Formula; Space group; Functional; Remark; Result
orthorhombic ZrTi₃Si₄; Pmm2, orthorhombic; GGA-PBE; -; "unit cell volume (8 atoms) 126.1 Å³; volume per atom 15.77 Å³"
cubic Li₃Sb; Pm3̄n, cubic; r2SCAN meta-GGA; -; "cell volume 143.6 Å³; number of formula units Z 2"
orthorhombic TiIrGe; Pnma, orthorhombic; PET-OMat-S (machine-learned potential); -; "unit cell volume 186.4 Å³; number of formula units Z 4"
tetragonal CsLu₃O₄Br₂; P4/mmm, tetragonal; r2SCAN+rVV10; -; "unit cell volume 196.8 Å³; number of atoms in the cell 10"
tetragonal LaCuAl₃; I4mm, tetragonal; r2SCAN+SOC; -; "volume of the unit cell (10 atoms) 195.9 Å³; volume per atom 19.59 Å³"
tetragonal Ti₂Pt₂NiCuAl₂; P4̄m2, tetragonal; r2SCAN meta-GGA; -; "unit cell volume 112.8 Å³; number of atoms in the cell 8"
Ta3MoC4; Pm-3m; DFT-LDA; -; unit cell volume (Z = 1) 85.11 Å³
trigonal Co₃Zn₂Ga; P3̄m1, trigonal; GGA-PBEsol; -; "volume of the unit cell 68.07 Å³; number of atoms in the cell 6"
tetragonal Mg₂CdZn₂S₅; I4̄m2, tetragonal; r2SCAN meta-GGA; -; "cell volume 437.9 Å³; number of atoms in the cell 20"
orthorhombic NbZr₃; Pmm2, orthorhombic; PET-OMAD-S (machine-learned potential); -; "volume of the conventional unit cell (Z = 1) 82.68 Å³; volume per atom 20.67 Å³"
monoclinic NiSiO₃; C2/c, monoclinic; r2SCAN+rVV10; -; "unit-cell volume 421.8 Å³; number of formula units Z 8; volume per atom 10.54 Å³"
monoclinic In₂Sb₂S₃Te₃; Cm, monoclinic; GGA-PBEsol; -; "unit cell volume 548.2 Å³; number of formula units Z 2"
tetragonal ScAuGe; P4₂/mmc, tetragonal; GGA-PBEsol; -; "cell volume V 124.2 Å³; number of atoms in the cell 6; volume per atom 20.70 Å³"
rhombohedral Lu₂O₃; R3̄c, rhombohedral; r2SCAN meta-GGA; -; "cell volume (hexagonal axes) 407.7 Å³; number of atoms in the cell 30; volume per atom 13.59 Å³"
hexagonal Mn₃Ge; P6₃/mmc, hexagonal; SevenNet-0 (machine-learned potential); -; "cell volume V 96.75 Å³; number of formula units Z 2; volume per atom 12.09 Å³"
MgSc2SnSi; Pmc21; PET-OMat-S (machine-learned potential); -; "cell volume 211.2 Å³; number of formula units Z 2; volume per atom 21.12 Å³"
orthorhombic HCdOF; Pnma, orthorhombic; GGA-PBEsol; -; "unit cell volume 191.1 Å³; number of atoms in the cell 16"
zircon-type LuAsO₄; -; r2SCAN meta-GGA; -; "cell volume V 303.8 Å³; number of formula units Z 4"
tetragonal KCo₂Se₂; I4/mmm, tetragonal; r2SCAN meta-GGA; -; conventional cell volume (10 atoms) 194.1 Å³
perovskite NaSbO₃; -; r2SCAN meta-GGA; -; cell volume V (Z = 4) 226.0 Å³
tetragonal TiNb₃C₂N₂; P4/mmm, tetragonal; HSE06 hybrid DFT; -; "unit cell volume 84.02 Å³; number of formula units Z 1"
Ti5Ge3; P63/mcm; r2SCAN meta-GGA; -; unit cell volume (Z = 2) 256.5 Å³
trigonal SiGe₁₅; P3m1, trigonal; GGA-PBEsol; -; "unit cell volume 364.0 Å³; number of formula units Z 1"
tetragonal ZrTi₂Fe; P4/mmm, tetragonal; r2SCAN meta-GGA; -; cell volume V (4 atoms) 67.08 Å³
cubic Np; Im3̄m, cubic; r2SCAN meta-GGA; -; volume of the unit cell (2 atoms) 34.38 Å³
RbNiInCl6; P312; r2SCAN meta-GGA; -; unit cell volume (9 atoms) 263.2 Å³
tetragonal CaMgS₂; P4/mmm, tetragonal; r2SCAN+D4; -; "unit cell volume 81.58 Å³; number of formula units Z 1; volume per atom 20.40 Å³"
monoclinic K₂PdZn₂Cl₈; C2/m, monoclinic; r2SCAN meta-GGA; doubtful: it relaxed to a cell whose proportions differ from the given one's by over 8%; "unit-cell volume 695.9 Å³; number of atoms in the cell 26"
Ge3Sn2SiN8; C2; GGA-PBE; -; "volume of the conventional unit cell 348.6 Å³; number of formula units Z 2; volume per atom 12.45 Å³"
tetragonal CaTa₂Ru₃; P4/mmm, tetragonal; HSE12s; -; "unit cell volume 102.2 Å³; number of formula units Z 1"
rhombohedral KNi₃HgS₂; R3̄m, rhombohedral; r2SCAN meta-GGA; -; "cell volume (hexagonal axes) 437.6 Å³; number of formula units Z 3"
rhombohedral Cd₅S₃Se₂; R3m, rhombohedral; PET-OMAD-S+D3(BJ) (machine-learned potential); -; unit-cell volume (hexagonal axes, 30 atoms) 758.0 Å³